Calculated properties

Q: What does rev-vdW-DF2 give for V₃ZrS₅Te₃ [P3m1, no. 156] (remark: doubtful)?
A: The unit cell volume is 250.3 Å³ and the number of formula units Z is 1.

Q: What does r²SCAN+U give for Co₃NiBaO₈ [R3̄m, no. 166]?
A: The cell volume V (hexagonal axes) is 529.2 Å³ and the number of formula units Z is 3.

Task: estimate the HSE result for RhZnSi₂ [P4/nmm, no. 129].
Answer: unit cell volume 116.0 Å³ and number of formula units Z 2

Task: estimate the HSEsol+SOC result for La3RhSe2 [I4/mmm].
Answer: cell volume V 325.5 Å³ and number of formula units Z 2

Q: What does PET-OMat-S (machine-learned potential) give for Al₃GaP₄ [Amm2, no. 38]?
A: The volume of the conventional unit cell is 334.1 Å³, the number of formula units Z is 2 and the volume per atom is 20.88 Å³.

Task: estimate the r²SCAN result for SrIn2WTe6 [P1].
Answer: unit-cell volume 1425 Å³, number of atoms in the cell 40 and volume per atom 35.62 Å³

Q: What does PET-OMAD-S (machine-learned potential) give for Al₂GaZr [I4/mmm, no. 139]?
A: The cell volume V (8 atoms) is 137.7 Å³.

Q: What does PBE+D3(BJ) give for WTaS₄ [P6̄m2, no. 187]?
A: The volume of the conventional unit cell is 108.6 Å³ and the number of formula units Z is 1.

Task: estimate the r²SCAN result for Ti₂Mn₂Ba₄O₁₁ [P4₂/mmc, no. 131].
Answer: volume of the unit cell 506.5 Å³ and number of atoms in the cell 38

Q: What does r²SCAN give for MnGa2Al2 [Pn-3m]?
A: The cell volume V is 174.6 Å³ and the number of formula units Z is 2.

Task: estimate the r²SCAN result for Zr₂Tl₅F₁₃ [C2/m, no. 12].
Answer: cell volume V (40 atoms) 747.6 Å³ and volume per atom 18.69 Å³

Task: estimate the GGA-PBEsol result for Al₃Cu₇ [C2/m, no. 12].
Answer: cell volume V 243.1 Å³, number of atoms in the cell 20 and volume per atom 12.16 Å³

Q: What does PET-OMat-S (machine-learned potential) give for Li3Sn [Fm-3m]?
A: The unit cell volume is 284.2 Å³ and the number of atoms in the cell is 16.

Q: What does OFR2 give for Al₅CoY [P4/mmm, no. 123]?
A: The conventional cell volume (7 atoms) is 117.8 Å³.

Task: estimate the r²SCAN result for Ta₂C [Pbcn, no. 60].
Answer: unit cell volume (Z = 4) 165.4 Å³

Q: What does r²SCAN+rVV10 give for SrN₆ [P2₁/m, no. 11]?
A: The unit cell volume is 195.6 Å³ and the number of formula units Z is 2.

Q: What does r²SCAN give for TiNbRh6In4 [Fmmm]?
A: The unit cell volume is 781.9 Å³ and the number of formula units Z is 4.

Q: What does GGA-PBE give for SiCO₄ [C2, no. 5]?
A: The conventional cell volume is 263.8 Å³, the number of atoms in the cell is 24 and the volume per atom is 10.99 Å³.

Q: What does DFT-LDA give for AgCu₂ [Fd3̄m, no. 227]?
A: The volume of the unit cell (Z = 8) is 308.5 Å³.

Task: estimate the DFT-LDA result for hexagonal CdCsBr₃.
Answer: unit cell volume 317.7 Å³ and number of formula units Z 2

Task: estimate the r²SCAN result for InCuZr [F4̄3m, no. 216].
Answer: unit cell volume (12 atoms) 238.8 Å³

Task: estimate the GGA-PBE result for CuPtCo [I4mm, no. 107].
Answer: cell volume 78.23 Å³ and number of atoms in the cell 6

Q: What does r²SCAN+SOC give for W₂TaGe₆ [C222, no. 21]?
A: The cell volume V is 276.9 Å³ and the number of atoms in the cell is 18.

Q: What does MS2 give for zinc-blende GaAs [F4̄3m, no. 216]?
A: The volume of the conventional unit cell (Z = 4) is 183.9 Å³.

Task: estimate the WC result for zinc-blende ZnS.
Answer: cell volume V (Z = 4) 157.9 Å³

Q: What does AM05 give for AgPd₃Hf₂ [P4mm, no. 99]?
A: The cell volume is 100.3 Å³ and the number of atoms in the cell is 6.

Task: estimate the PW91 result for PdSi [Pm3̄m, no. 221].
Answer: volume of the conventional unit cell (Z = 1) 29.31 Å³

Q: What does r²SCAN give for Al₂AgZr₂ [P4/mbm, no. 127]?
A: The volume of the conventional unit cell (Z = 2) is 190.9 Å³.

Q: What does r²SCAN give for PtPdLi₂H₂ [P4/mmm, no. 123]?
A: The unit cell volume is 59.04 Å³ and the number of atoms in the cell is 6.

Q: What does r²SCAN give for Zn₅Au₄Ti [P4/mmm, no. 123]?
A: The unit cell volume is 156.2 Å³ and the number of atoms in the cell is 10.

Q: What does MACE-MPA-0 (machine-learned potential) give for Ir₅Fe₂ [Immm, no. 71] (remark: not the ground state)?
A: The volume of the conventional unit cell is 193.5 Å³ and the number of formula units Z is 2.

Q: What does GGA-PBEsol give for GaAlPSb [Pmc2₁, no. 26]?
A: The unit-cell volume is 193.9 Å³ and the number of formula units Z is 2.